With SCAN, we obtain for HfAlC2 [P4/mmm] (-2.4% uniaxial strain along [001]) a density of states within about 0.2 eV of the Fermi energy of 0.561 states/eV per atom, a mean carrier speed at the Fermi energy of 4.769 10⁵ m/s, an E_strained − E_unstrained of 6.443 meV/atom and a σ (uniaxial, tension positive) of -7.814 GPa. With HSE12, we obtain for a (1 0 0)-oriented surface of Ni3V [Pmmn, #59] (8.1 Å slab) a density of states within about 0.2 eV of the Fermi energy of 0.465 states/eV per atom. With HSE06 hybrid DFT, we obtain for ZnAuBa4 [P4/mmm, #123] a density of states within about 0.2 eV of the Fermi energy of 0.930 states/eV per atom, a G_VRH of 9.80 GPa, a Young's modulus (Voigt–Reuss–Hill average) of 24.34 GPa, a stiffness matrix element C11 of 36.90 GPa, a stiffness matrix element C12 of 7.84 GPa and a stiffness matrix element C13 of 6.81 GPa. Calculations on Fe4IrCd5 [P4/mmm] with r2SCAN meta-GGA yield a density of states within about 0.2 eV of the Fermi energy of 0.620 states/eV per atom, a spin polarization around the Fermi energy of -49.91 % and a largest local magnetic moment (spin contribution) of 2.912 Bohr magnetons. With WC, we obtain for Al2InW [I4/mmm, #139] a density of states within about 0.2 eV of the Fermi energy of 0.751 states/eV per atom and a mean carrier speed at the Fermi energy of 2.644 10⁵ m/s. With r2SCAN+SOC, we obtain for a (1 0 1)-oriented surface of MoW5Nb4 [P4/mmm, #123] (12.5 Å slab) a density of states within about 0.2 eV of the Fermi energy of 0.738 states/eV per atom. Calculations on Al3GaPd4La2 [P-4m2, #115] with DFT (PBEsol) (remark: doubtful) yield a density of states within about 0.2 eV of the Fermi energy of 0.754 states/eV per atom. Calculations on AuIrTi4 [P4/mmm, #123] (using the Ti4IrCu cell parameters) with DFT-LDA yield a density of states within about 0.2 eV of the Fermi energy of 0.495 states/eV per atom.